DFT results

Compound & Space group & Method & Result \\
\hline
CaSO$_4$·2H$_2$O & C2/c, #15 & r2SCAN+rVV10 & electron mass within layers 0.55 m_e; electron density of states mass 0.55 m_e; effective density of conduction states at 300 K 1e+19 per cm³; distance to the next conduction band 1.60 eV; hole mass 8.0 m_e; hole mass within layers 5.6 m_e \\
Pb$_2$HgCrO$_6$ & P$\bar{1}$, #2 & r2SCAN+rVV10 & electron mass within layers 2.6 m_e; electron density of states mass 7.5 m_e; effective density of conduction states at 300 K 5.2e+20 per cm³; distance to the next conduction band 0.02 eV; hole mass 2.8 m_e; hole mass within layers 3.5 m_e \\
TeSe$_2$ & C2/m, #12 & r2SCAN+rVV10 & electron mass within layers 0.24 m_e; electron density of states mass 0.47 m_e; effective density of conduction states at 300 K 8.2e+18 per cm³; distance to the next conduction band 1.16 eV; hole mass 0.35 m_e; hole mass within layers 0.30 m_e \\
InIrF$_6$ & C2/m, #12 & r2SCAN+rVV10 & electron mass within layers 0.75 m_e; electron density of states mass 1.0 m_e; effective density of conduction states at 300 K 2.6e+19 per cm³; distance to the next conduction band 0.81 eV; hole mass 11 m_e; hole mass within layers 8.8 m_e \\
C$_8$H$_6$O$_6$Pb & P$\bar{1}$, #2 & r2SCAN+rVV10 & electron mass within layers 5.5 m_e; electron density of states mass 5.9 m_e; effective density of conduction states at 300 K 3.6e+20 per cm³; distance to the next conduction band 0.34 eV; hole mass 9.9 m_e; hole mass within layers 10 m_e \\
LiGa(NH2)4 & P21/c & r2SCAN+rVV10 & electron mass within layers 0.46 m_e; electron density of states mass 0.46 m_e; effective density of conduction states at 300 K 7.9e+18 per cm³; distance to the next conduction band 0.90 eV; hole mass 3.0 m_e; hole mass within layers 2.0 m_e \\
GaGeCl & Cmcm, #63 & r2SCAN+rVV10 & electron mass within layers 0.13 m_e; electron density of states mass 0.27 m_e; effective density of conduction states at 300 K 3.6e+18 per cm³; distance to the next conduction band 0.01 eV; hole mass 0.17 m_e; hole mass within layers 0.12 m_e \\
NaH4I & Immm & r2SCAN+rVV10 & electron mass within layers 0.64 m_e; electron density of states mass 1.2 m_e; effective density of conduction states at 300 K 3.1e+19 per cm³; distance to the next conduction band 0.55 eV; hole mass 1.1 m_e; hole mass within layers 0.74 m_e \\
C$_4$H$_{14}$N$_2$O$_{10}$Te$_2$V$_2$ & P2$_1$/c, #14 & r2SCAN+U+rVV10 & electron mass within layers 9.4 m_e; electron density of states mass 15 m_e; effective density of conduction states at 300 K 1.5e+21 per cm³; distance to the next conduction band 0.00 eV; hole mass 4.5 m_e; hole mass within layers 3.0 m_e \\
vanadia & Pnma, #62 & r2SCAN+rVV10 & electron mass within layers 2.6 m_e; electron density of states mass 11 m_e; effective density of conduction states at 300 K 9.3e+20 per cm³; distance to the next conduction band 0.00 eV; hole mass 3.2 m_e; hole mass within layers 3.1 m_e \\
PbTcO$_4$F & C2/m, #12 & r2SCAN+rVV10 & electron mass within layers 3.4 m_e; electron density of states mass 2.6 m_e; effective density of conduction states at 300 K 1.1e+20 per cm³; distance to the next conduction band 0.25 eV; hole mass 1.4 m_e; hole mass within layers 1.3 m_e \\
InSnBr$_2$F & P2$_1$/m, #11 & r2SCAN+rVV10 & electron mass within layers 0.37 m_e; electron density of states mass 0.66 m_e; effective density of conduction states at 300 K 1.4e+19 per cm³; distance to the next conduction band 0.00 eV; hole mass 0.64 m_e; hole mass within layers 0.44 m_e \\
Hg$_3$HfS$_2$Cl$_6$ & P2$_1$/c, #14 & r2SCAN+rVV10 & electron mass within layers 0.79 m_e; electron density of states mass 0.79 m_e; effective density of conduction states at 300 K 1.8e+19 per cm³; distance to the next conduction band 0.00 eV; hole mass 3.3 m_e; hole mass within layers 5.9 m_e \\
Fe$_2$InBr$_6$Cl$_2$ & P1, #1 & r2SCAN+U+rVV10 & electron mass within layers 6.4 m_e; electron density of states mass 9.0 m_e; effective density of conduction states at 300 K 6.7e+20 per cm³; distance to the next conduction band of its spin 0.03 eV; hole mass 6.2 m_e; hole mass within layers 4.2 m_e \\
NaCrGeS$_3$ & P2$_1$/m, #11 & r2SCAN+rVV10 & electron mass within layers 1.6 m_e; electron density of states mass 4.9 m_e; effective density of conduction states at 300 K 2.7e+20 per cm³; distance to the next conduction band of its spin 0.03 eV; hole mass 1.2 m_e; hole mass within layers 1.6 m_e \\
NbIrSe$_4$ & Cm, #8 & r2SCAN+rVV10 & electron mass within layers 0.51 m_e; electron density of states mass 1.2 m_e; effective density of conduction states at 300 K 3.3e+19 per cm³; distance to the next conduction band 0.96 eV; hole mass 0.87 m_e; hole mass within layers 1.4 m_e \\
CsMgAsS$_3$ & P2$_1$/m, #11 & r2SCAN+rVV10 & electron mass within layers 0.34 m_e; electron density of states mass 2.1 m_e; effective density of conduction states at 300 K 7.7e+19 per cm³; distance to the next conduction band 0.89 eV; hole mass 1.2 m_e; hole mass within layers 0.91 m_e \\
ScPoI & Pmmn, #59 & r2SCAN+rVV10 & electron mass within layers 0.63 m_e; electron density of states mass 1.7 m_e; effective density of conduction states at 300 K 5.4e+19 per cm³; distance to the next conduction band 0.00 eV; hole mass 0.36 m_e; hole mass within layers 0.24 m_e \\
TmPaS$_4$ & P2/m, #10 & r2SCAN+rVV10 & electron mass within layers 4.2 m_e; electron density of states mass 10 m_e; effective density of conduction states at 300 K 8.2e+20 per cm³; distance to the next conduction band 0.00 eV; hole mass 1.0 m_e; hole mass within layers 0.87 m_e \\
TiCl$_2$F & Immm, #71 & r2SCAN+U+rVV10 & electron mass within layers 1.5 m_e; electron density of states mass 4.8 m_e; effective density of conduction states at 300 K 2.6e+20 per cm³; distance to the next conduction band of its spin 0.17 eV; hole mass 3.5 m_e; hole mass within layers 2.6 m_e \\
C6H14Cl2Na2O9S2 & C2/c & r2SCAN+rVV10 & electron mass within layers 1.1 m_e; electron density of states mass 2.4 m_e; effective density of conduction states at 300 K 9.6e+19 per cm³; distance to the next conduction band 0.56 eV; hole mass 40 m_e; hole mass within layers 29 m_e \\
CaCdI$_4$ & C2/m, #12 & r2SCAN+rVV10 & electron mass within layers 0.46 m_e; electron density of states mass 1.2 m_e; effective density of conduction states at 300 K 3.4e+19 per cm³; distance to the next conduction band 1.54 eV; hole mass 1.5 m_e; hole mass within layers 3.6 m_e \\
CdC$_4$N$_2$H$_4$Cl$_2$ & C2/m, #12 & r2SCAN+rVV10 & electron mass within layers 2.7 m_e; electron density of states mass 2.0 m_e; effective density of conduction states at 300 K 6.8e+19 per cm³; distance to the next conduction band 1.10 eV; hole mass 1.8 m_e; hole mass within layers 1.3 m_e \\
NaTlO & Pmmn, #59 & r2SCAN+rVV10 & electron mass within layers 0.48 m_e; electron density of states mass 1.3 m_e; effective density of conduction states at 300 K 3.7e+19 per cm³; distance to the next conduction band 0.00 eV; hole mass 0.76 m_e; hole mass within layers 1.2 m_e \\
C$_8$H$_{22}$I$_6$N$_2$Pb & P2$_1$/c, #14 & r2SCAN+rVV10 & electron mass within layers 0.32 m_e; electron density of states mass 0.79 m_e; effective density of conduction states at 300 K 1.8e+19 per cm³; distance to the next conduction band 0.32 eV; hole mass 0.74 m_e; hole mass within layers 0.49 m_e \\